ZrPd7 in I4/mmm was studied in r2SCAN, where its energy above the convex hull equals 12 meV atom⁻¹, its cohesive energy equals 4.77 eV/atom, its density of states at the Fermi level equals 0.70 per eV per atom, its γ_bare equals 13.12 mJ/(mol K²) and its ρ equals 11.2 g/cc. Ca2MnGaO5 in Pnma was studied in r2SCAN+U, where its energy above the convex hull equals 0.0 meV atom⁻¹, its density of states at the Fermi level equals 0.06 per eV per atom, its γ_bare equals 1.17 mJ/(mol K²) and its ρ equals 4.28 g/cc. Within r2SCAN, In2 Pd1 Y5 in Pbam, #55 is found to have an energy above the convex hull of 40 meV atom⁻¹, a cohesive energy of 4.26 eV/atom, a density of states at the Fermi level of 0.72 per eV per atom, a γ_bare of 13.68 mJ/(mol K²) and a ρ of 5.90 g/cc. Within r2SCAN, Ca1 Ni6 Zn6 in Immm, #71 is found to have an energy above the convex hull of 39 meV atom⁻¹, a cohesive energy of 3.21 eV/atom, a density of states at the Fermi level of 0.51 per eV per atom, a γ_bare of 15.6 mJ/(mol K²) and a ρ of 7.60 g/cc.